Simulation summary

1. Ti3CN (R-3): PBE volume of the unit cell (hexagonal axes) 350.7 Å³, number of formula units Z 6, volume per atom 11.69 Å³
2. Zn3SSeTe (Imm2): WC cell volume V 283.0 Å³, number of formula units Z 2, volume per atom 23.58 Å³
3. Cd4SiGeO8 (F-43m): PBEsol unit cell volume 676.9 Å³, number of atoms in the cell 56
4. MgCd3B8 (P6/mmm): r2SCAN cell volume 128.7 Å³, number of formula units Z 1, volume per atom 10.73 Å³
5. CdAsP (I212121): r2SCAN unit-cell volume 286.4 Å³, number of atoms in the cell 12
6. Li3Ba3SbBi2 (P-62m): vdW-DF-cx conventional cell volume (Z = 1) 289.9 Å³, volume per atom 32.21 Å³
7. Si3NbN4 (Pm-3m): PBEsol cell volume V (Z = 1) 78.46 Å³, volume per atom 9.807 Å³
8. Cd4ZnBe3S8 (Pc): r2SCAN+rVV10 volume of the conventional unit cell 628.8 Å³, number of formula units Z 2, volume per atom 19.65 Å³
9. ZrTaWSi6 (P2): r2SCAN unit cell volume 132.1 Å³, number of atoms in the cell 9
10. Hf2TiNbN4 (Cmmm): SevenNet-0 (machine-learned potential) conventional cell volume (16 atoms) 178.1 Å³
11. Mg2TiIr2 (Cmmm): r2SCAN unit cell volume 172.2 Å³, number of formula units Z 2
12. Sn2SiTe2SeS (Cm): PBEsol cell volume (14 atoms) 450.3 Å³, volume per atom 32.17 Å³
13. Ag7In3 (C2/m): PBEsol cell volume 360.8 Å³, number of formula units Z 2
14. Sc3GaO (Pm-3m): SevenNet-l3i5 (machine-learned potential) cell volume V 82.01 Å³, number of atoms in the cell 5
15. NiMnSe3 (P-3m1): r2SCAN+rVV10 volume of the unit cell 183.8 Å³, number of atoms in the cell 10
16. EuCo2Ni2B4 (P-4): PBE unit cell volume 190.4 Å³, number of formula units Z 2
17. YBrCl2 (P1): PET-OMAD-S+D3(BJ) (machine-learned potential) volume of the conventional unit cell 235.8 Å³, number of atoms in the cell 8
18. CoIr3 (Pmmm): PBEsol cell volume V 52.87 Å³, number of atoms in the cell 4
19. L21 Ni2TiGa: r2SCAN0 cell volume 195.7 Å³, number of formula units Z 4
20. ScZrSi2As2 (P4mm): SG4 volume of the conventional unit cell 105.6 Å³, number of atoms in the cell 6
21. Bi2AuSe2 (P21/m): r2SCAN+rVV10 unit-cell volume (10 atoms) 278.6 Å³, volume per atom 27.86 Å³
22. Ni5Ge (C2/m): BEEF-vdW volume of the unit cell (Z = 2) 136.7 Å³
23. Be3ZnPo4 (P-43m): r2SCAN unit-cell volume (Z = 1) 214.8 Å³
24. Cs2HgGeBr6 (P4/mmm): PET-MAD-S 1.6 (machine-learned potential) volume of the unit cell 692.1 Å³, number of atoms in the cell 20
25. MnIrZn4 (C2/m): SevenNet-0 (machine-learned potential) cell volume 164.3 Å³, number of atoms in the cell 12
26. In2Ga4AsP3BiSb (C2): optB88-vdW unit cell volume (Z = 2) 644.4 Å³, volume per atom 26.85 Å³
27. Ti3Zn2Si (P4/mmm): vdW-DF3-opt2 unit cell volume (6 atoms) 88.41 Å³, volume per atom 14.73 Å³
28. Ga3AlN4 (Pm): GFN1-xTB (tight binding) unit cell volume 102.4 Å³, number of formula units Z 1
29. manganese dihydrogen diphosphate (C2/c): r2SCAN+U unit cell volume 517.9 Å³, number of formula units Z 4
30. β-germanium(IV) nitride (P63/m): PBE volume of the unit cell (Z = 2) 177.7 Å³
31. HfMoPt4 (Pmmm): PET-MAD-S 1.6 (machine-learned potential) unit cell volume (6 atoms) 95.70 Å³, volume per atom 15.95 Å³
32. Cu3Co3S8 (R-3m): r2SCAN unit-cell volume (hexagonal axes) 644.3 Å³, number of atoms in the cell 42